Crystal, Space group, System, experimental value, Method, Remark, Result
Bi2NbTi8, "C2/m, monoclinic", -, -, r²SCAN, -, net magnetic moment 0.0 μB per atom
Sc2Ni2O7, "Fd-3m, cubic", "substitutional iron impurity at the nickel site (FeNi), equilibrated with the crystal's decomposition phases", -, r2SCAN with HSE06 band edges, further charges may be stable, formation energy with Fermi level in mid gap -0.01 eV
PbWO4(101) (scheelite type)/Rh(111) interface, -, -, -, r2SCAN+rVV10, this method failed a lab check: a work of adhesion's change between two substrates, work of separation 0.90 J/m²; work of adhesion (at most twice the metal's surface energy) 0.90 J/m²; contact angle 132 degrees
GaCu2TbSr2O7, "Ima2, orthorhombic", -, -, r2SCAN+U, 4f levels left out, energy above hull 0.0 meV/atom; density 6.32 g/cm³; net moment without 4f moments 0.00 μB per formula unit
Mn9Ir4Pd7, P4/m, -, -, r²SCAN, -, largest atomic moment 3.98 μB; magnetisation 0.14 T; size of the spin polarisation at Fermi level 12 %; lead of parallel spins over the best other order -108 meV per magnetic atom
Rb2BaSrSb2, P-4m2, -, -, GGA-PBEsol, doubtful, mean electronic relative permittivity 6.240; long-wavelength refractive index (mean over directions) 2.498
PdY2La, "Cmcm, orthorhombic", -, -, r²SCAN, -, "electrons per atom (filled shells, La 5d) 2.4; band centre from the Fermi level (filled shells, La 5d) -1.22 eV; electrons per atom (filled shells, La 4f) 0.1; band centre from the Fermi level (filled shells, La 4f) -1.23 eV; electrons per atom (filled shells, Y 4d) 1.9; band centre from the Fermi level (filled shells, Y 4d) -1.31 eV"
SnNp2Cl8, "C2/m, monoclinic", -, -, r2SCAN+rVV10, -, mean Bader basin volume (Np) 20.4 Å³; mean Bader basin volume (Sn) 22.2 Å³; mean Bader basin volume (Cl) 28.6 Å³
Ru2BaAsP, "I4mm, tetragonal", -, -, HSE12s, -, density of states within about 0.4 eV of the Fermi level 0.277 states/eV per atom
Ag2SiS3, Cmc21, -, -, r²SCAN, -, bulk modulus 57 GPa
ferroelectric lithium niobate, -, -1% (0001) biaxial strain, "unstrained LiNbO3 (R3c): thermal conductivity 4.6 W/(m K), thermal conductivity 4.5 W/(m K) (single crystal, in the basal plane, 300 K), thermal conductivity 4.4 W/(m K) (single crystal, along c, 300 K)", GGA-PBEsol, -, lowest optical phonon at the zone centre (negative if imaginary) 153.9 cm⁻¹; mean lattice thermal conductivity at 300 K 4.834 W/(m K); lattice thermal conductivity across the c axis at 300 K 4.419 W/(m K); lattice thermal conductivity along the c axis at 300 K 5.665 W/(m K); mean lattice thermal conductivity at 300 K with a single isotope of each element 4.844 W/(m K)
matlockite-type strontium fluorochloride, -, "vacancy on the fluorine sublattice (VF), at the allowed chemical potentials that minimize its formation energy", -, r2SCAN with HSE06 band edges, -, formation energy with Fermi level in mid gap -1.27 eV